Simulation summary

P2/c ScNbO4(010) on Pna21 MgSiN2(010) was studied in r²SCAN+rVV10 with HSE06 band edges, where its valence offset (film less substrate) equals -0.905 eV and its conduction offset (film less substrate) equals -1.36 eV.

Holes in beta-SeO2 (Pmc21) was studied in r²SCAN + SOC, where its Seebeck coefficient at 300 K (doping 1e+18 per cm³) equals 627 μV/K, its Seebeck coefficient at 300 K (doping 1e+19 per cm³) equals 430 μV/K, its Seebeck coefficient at 300 K (doping 1e+20 per cm³) equals 238 μV/K and its Seebeck coefficient at 300 K (doping 1e+21 per cm³) equals 91 μV/K.

Within r²SCAN+rVV10, HgAgBr4 (C2/m) is found to have a volume of 28 Å³ per atom.

Within r²SCAN with the coupling to phonons, In4PdSr (Cmcm) is found to have a Sommerfeld coefficient γ in r2SCAN, with any correction for spin-orbit coupling of 7.23 mJ/(mol K²).

119Sn Mössbauer spectroscopy of SnAgGe2Se4 (Fmm2) was studied in r2SCAN, where its isomer shift against CaSnO3 or SnO2 (Sn) equals 2.92 mm/s, its quadrupole splitting (Sn) equals -0.07 mm/s, its field gradient Vzz (Sn) equals 0.89 ×10²¹ V/m² and its field gradient's asymmetry (Sn) equals 0.34.

SrIr2Sn2 (P4/nmm) was studied in r2SCAN, where its nearest neighbours (Ir–Sn) equals 2.65 Å and its nearest neighbours (Sr–Sn) equals 3.43 Å.

Within r²SCAN+U, NiAgF3 (Cmcm) is found to have an electron effective mass of 0.49 electron masses.

LaPt4Zn (P-6m2) was studied in r2SCAN, where its absorption of a small sphere in water (400 to 700 nm) equals 15 μm²/μm³ and its absorption of a small sphere in water (700 to 1350 nm) equals 4.6 μm²/μm³.

beta-tellurium trioxide (-1% biaxial strain in the (0001) plane) was studied in r2SCAN, where its lowest optical phonon at the zone centre (negative if imaginary) equals 228.1 cm⁻¹, its mean lattice thermal conductivity at 300 K equals 63.69 W/(m K), its lattice thermal conductivity across the c axis at 300 K equals 53.67 W/(m K), its lattice thermal conductivity along the c axis at 300 K equals 83.71 W/(m K) and its mean lattice thermal conductivity at 300 K with a single isotope of each element equals 66.24 W/(m K).

Cs2SHI (P21/m) was studied in r²SCAN+rVV10, where its calculated band gap equals 3.9 eV.

Within DD-PBE0, C4Cl3CoO4Si (R3) is found to have a calculated band gap of 7.4 eV.

Within r2SCAN, SrAgZn2In (Imm2) is found to have a reflectance (450 nm) of 57 %, a reflectance (550 nm) of 74 %, a reflectance (633 nm) of 73 % and a reflectance (650 nm) of 73 %.

Pt6HfGe6 (P6/mmm) was studied in MS0, where its density of states within about 0.4 eV of the Fermi level equals 0.562 states/eV per atom.

Within r²SCAN+rVV10, Zr2SiSe6 (P21/c) is found to have a calculated band gap of 0.6 eV.

Within r2SCAN, a (001)-oriented MoW3 surface (P4/mmm) (WMo termination above 2 W) is found to have a work function of 4.0 eV.

GaSe/BiClTe bilayer was studied in HSE06 with r²SCAN's spin-orbit shift, where its calculated lower sheet's gap equals 1.54 eV and its calculated upper sheet's gap equals 2.98 eV.